Simulation summary

[r2SCAN] LaMnSbO (P4/nmm), (110) surface, ending in half a plane of MnO over LaSb: Δz of surface Mn (positive away from the slab center) = -0.12 Å, Δz of surface O (positive away from the slab center) = -0.40 Å
[r2SCAN] SrInAs (P-6m2): V/N = 29 A^3/atom
[r2SCAN] orthorhombic ZnCu5Pd2 (No. 55): Pd 4d partial density of states at the Fermi level per eV per Pd atom = 0.13, Cu 3d partial density of states at the Fermi level per eV per Cu atom = 0.084, Zn 3d partial density of states at the Fermi level per eV per Zn atom = 0.005
[r2SCAN] tetragonal AlZnCa6 (No. 139): spectral extent of optical hyperbolicity = 0.00 eV, ⟨ε_2^inter⟩ (800–2500 nm) = 29